{"formula": "diamond cubic Si", "sg": "Fd-3m", "case": "Ge on Si's site next to interstitial C", "xc": "HSE06", "net spin moment (charge +1) [μB]": 1, "net spin moment (charge 0) [μB]": 0, "net spin moment (charge -1) [μB]": 1}
{"formula": "Y4AsPTe2", "sg": "P2/m, monoclinic", "xc": "r2SCAN+rVV10", "interband ε2 (3 eV)": 6.9, "interband ε2 (5 eV)": 10}
{"formula": "CaHfBi2", "sg": "R-3m, rhombohedral", "xc": "r2SCAN+rVV10", "nearest neighbours (Hf–Bi) [Å]": 2.99, "nearest neighbours (Ca–Bi) [Å]": 3.19}
{"formula": "Sr2Ca(BO3)2", "sg": "C2/m, monoclinic", "xc": "r²SCAN", "rms displacement along one axis at 0 K (Sr) [Å]": 0.041, "rms displacement along one axis at 0 K (Ca) [Å]": 0.045, "rms displacement along one axis at 0 K (B) [Å]": 0.053, "rms displacement along one axis at 0 K (O) [Å]": 0.061}
{"formula": "Ac2InN3", "sg": "Pnma, orthorhombic", "xc": "r²SCAN", "net magnetic moment [μB/atom]": 0.00}
{"formula": "Tl5I4Cl", "sg": "I4, tetragonal", "xc": "r2SCAN+rVV10", "band centre from the valence band top (filled shells, Cl 3p) [eV]": -2.46}
{"formula": "LaMgIr", "sg": "Pnma, orthorhombic", "xc": "r²SCAN", "interband ε2 (0.5 eV)": 69, "interband ε2 (0.75 eV)": 41, "interband ε2 (1 eV)": 34, "interband ε2 (1.25 eV)": 30, "interband ε2 (1.5 eV)": 22, "interband ε2 (2 eV)": 20}
{"formula": "Na3CrTi2S6", "sg": "C2/m, monoclinic", "xc": "r²SCAN", "nearest neighbours (Cr–S) [Å]": 2.43, "nearest neighbours (Ti–S) [Å]": 2.47, "nearest neighbours (Na–S) [Å]": 2.80}
{"formula": "Nb4In2CN", "sg": "P-3m1", "xc": "r²SCAN", "states at the Fermi level per eV per atom of its element (Nb 4d)": 0.83, "states at the Fermi level per eV per atom of its element (In 5s)": 0.045, "states at the Fermi level per eV per atom of its element (In 5p)": 0.17, "states at the Fermi level per eV per atom of its element (C 2p)": 0.081, "states at the Fermi level per eV per atom of its element (N 2p)": 0.15}
{"formula": "Fr2PdF4", "sg": "P4/mmm", "xc": "r²SCAN", "distance to the next valence band [eV]": 0.07}
{"formula": "SbS2", "sg": "C2/m", "xc": "PET-OMat-S+D3(BJ) (machine-learned potential)", "lowest optical phonon at the zone centre (negative if imaginary) [cm⁻¹]": 52.85}
{"formula": "Pm-3m Na3OCl(100) on P-4m2 InGaSb2(001) [zincblende (100)]", "xc": "r2SCAN+rVV10", "work of separation [J/m²]": 1.14, "shortest distance across [Å]": 1.86, "interface dipole [eV]": -1.33}
{"formula": "MnRh", "sg": "Cmmm", "xc": "r²SCAN", "net magnetic moment [μB/atom]": 0.61}
{"formula": "YRhBi", "sg": "Pnma", "xc": "r²SCAN", "mean Bader basin volume (Y) [Å³]": 16.2, "mean Bader basin volume (Rh) [Å³]": 24.2, "mean Bader basin volume (Bi) [Å³]": 26.9}
{"formula": "NbPd2", "sg": "Immm, orthorhombic", "xc": "r²SCAN", "electrons per atom (filled shells, Nb 4d)": 4.1, "band centre from the Fermi level (filled shells, Nb 4d) [eV]": -2.51, "electrons per atom (filled shells, Pd 4d)": 9.2, "band centre from the Fermi level (filled shells, Pd 4d) [eV]": -3.44}
{"formula": "Hf6ZrTiAs2", "sg": "P4/mmm", "xc": "HSE06", "density of states within about 0.2 eV of the Fermi level [states/eV per atom]": 0.592}
{"formula": "SrCuScSe2S", "sg": "Cmcm, orthorhombic", "case": "N substituting for S, in the growth environment that most promotes this defect", "xc": "r2SCAN with HSE06 band edges", "formation energy with Fermi level at valence band top (charge 0) [eV]": 3.00, "formation energy with Fermi level at valence band top (charge -1) [eV]": 3.02}
{"formula": "Hf2WIn", "sg": "P4/mmm, tetragonal", "xc": "r²SCAN", "unscreened plasma energy of free electrons [eV]": 4.06, "least unscreened plasma energy over polarisations [eV]": 3.68, "lowest plasmon [eV]": 16.98, "sunlight absorbed by an opaque piece [%]": 50, "daylight through a 10 nm film [%]": 21, "width of hyperbolic range [eV]": 0.00}
{"formula": "ReAuGa2", "sg": "Pmma", "xc": "PBEsol", "density of states within about 0.4 eV of the Fermi level [states/eV per atom]": 0.449}
{"formula": "CoNiW2P4", "sg": "P-3m1, trigonal", "xc": "PBEsol+DMFT", "largest lasting moment of a d shell in the paramagnet [μB]": 0.085, "largest instantaneous moment of a d shell [μB]": 1.308, "mass enhancement of the quasiparticles": 1.121}
{"formula": "iridium(IV) selenide", "sg": "Pnma, orthorhombic", "measured": "IrSe2 (orthorhombic, Pnma): optical gap = 1.0 eV (polycrystal, p-type, approximate value)", "xc": "r²SCAN", "calculated band gap [eV]": 0.00}
{"formula": "cubic Ir(111) contact to rhombohedral Al2O3(0001)", "xc": "r2SCAN+rVV10 with HSE06 band edges", "remark": "this method failed a lab check: a barrier's change between two metals on one substrate", "electron barrier [eV]": 4.40, "hole barrier [eV]": 3.80}
{"formula": "monoclinic germanium monophosphide", "case": "H interstitial defect", "xc": "r2SCAN+rVV10 with HSE06 band edges", "transition level above valence band (+1/-1) [eV]": 0.78, "transition level below conduction band (+1/-1) [eV]": 0.33}
{"formula": "CaCuAg2Al2", "sg": "Cmmm, orthorhombic", "xc": "r²SCAN", "interband ε2 (3 eV)": 7.4, "interband ε2 (5 eV)": 5.6}